Computed values

PET-OMAD-S (machine-learned potential) run on PdCuSn4 in P4/mmm, tetragonal finished: conventional cell volume = 132.1 Å³, number of atoms in the cell = 6
PBE+U run on Ho2Cr2O7 in I4_1/a, tetragonal finished: conventional cell volume (44 atoms) = 503.4 Å³, volume per atom = 11.44 Å³